MACE-MPA-0 (machine-learned potential) predicts that C6 Nb2 Si3 W1 in #156 has a cell volume V (Z = 1) of 145.6 Å³.

PBEsol gives Pt3Bi2S2 in I213 a cell volume V of 596.7 Å³, a number of formula units Z of 4 and a volume per atom of 21.31 Å³.

HSE06+D3 gives ZrSSe in Pmn21 a cell volume V of 299.8 Å³ and a number of formula units Z of 4.

r²SCAN+rVV10 gives Cd2 Mg1 S1 Te2 in #44 a cell volume V of 363.7 Å³ and a number of formula units Z of 2.

HSEsol predicts that Cs2PdBr5 in P4/mmm has a cell volume V of 595.5 Å³, a number of formula units Z of 2 and a volume per atom of 37.22 Å³.

r²SCAN predicts that F6 K1 Li1 Ti1 in #149 has a cell volume V of 132.8 Å³ and a number of formula units Z of 1.

r²SCAN predicts that Mo4N2H in I-4m2 has a cell volume V (Z = 2) of 147.4 Å³.

MACE-MPA-0 (machine-learned potential) predicts that Ag1 Cl6 Cs2 P1 in #225 has a cell volume V of 1155 Å³ and a number of formula units Z of 4.